{"compound": "Ru₃TiB", "space_group": "Pm3̄m", "method": "DFT (r2SCAN)", "density [g/cm³]": 9.18, "cohesive energy [eV/atom]": 6.29, "states at Fermi level [per eV per atom]": 0.41}
{"compound": "FeCo2H2", "space_group": "P63/mmc", "method": "DFT (PBE)", "density [g/cm³]": 7.93, "energy above competing phases [meV/atom]": 31, "cohesive energy [eV/atom]": 3.89, "states at Fermi level [per eV per atom]": 0.56}